Within r2SCAN0, GaBr3 (P21/c) is found to have a volume of the unit cell of 558.6 Å³ and a number of formula units Z of 4.
In8As8SeS31 (P1) was studied in HSEsol, where its volume of the conventional unit cell equals 1223 Å³ and its number of formula units Z equals 1.
Within DFT-r2SCAN, Ta₂TeSe₂ (P2₁/m) is found to have a volume of the unit cell (Z = 2) of 219.6 Å³.
Within DFT-r2SCAN, Pb₄SnSe₂STe₂ (Amm2) is found to have a unit-cell volume (40 atoms) of 1242 Å³ and a volume per atom of 31.04 Å³.
LiMnSn₂S₆ (C2/m) was studied in DFT-PBE, where its volume of the conventional unit cell (20 atoms) equals 439.0 Å³.
Within DFT-r2SCAN, V₄CrRh (P2/m) is found to have a unit-cell volume of 77.43 Å³ and a number of atoms in the cell of 6.
Within DFT-r2SCAN, cubic SrSnO₃ is found to have a conventional cell volume (5 atoms) of 67.27 Å³.
Li₄PbSe₂I₂ (P4/mmm) was studied in PBE+D3, where its unit cell volume (9 atoms) equals 246.5 Å³ and its volume per atom equals 27.38 Å³.
zinc blende GaN was studied in LAK, where its cell volume V equals 94.85 Å³, its number of formula units Z equals 4 and its volume per atom equals 11.86 Å³.
Within SevenNet-l3i5 (machine-learned potential), alpha-Fe is found to have a volume of the unit cell (2 atoms) of 22.97 Å³ and a volume per atom of 11.48 Å³.
Sn₄S₃Se (C2/m) was studied in DFT-HSE06, where its unit cell volume equals 401.4 Å³ and its number of formula units Z equals 2.
Within rVV10, C₁₄H₄Se₁₂ (P1̄) is found to have a cell volume V (Z = 1) of 519.3 Å³.
Within DFT-PBE, MoGe (P6/mmm) is found to have a unit cell volume (6 atoms) of 109.7 Å³ and a volume per atom of 18.29 Å³.
Y₃Al (Pm3̄m) was studied in DFT-PBEsol, where its volume of the conventional unit cell (4 atoms) equals 104.6 Å³.
CaV₂W₄S₁₂ (P3̄1m) was studied in r2SCAN+rVV10, where its unit-cell volume equals 353.4 Å³, its number of formula units Z equals 1 and its volume per atom equals 18.60 Å³.
Hf₆N₆TeS₂ (P3̄1m) was studied in PET-MAD-S 1.6 (machine-learned potential), where its unit cell volume (15 atoms) equals 225.0 Å³.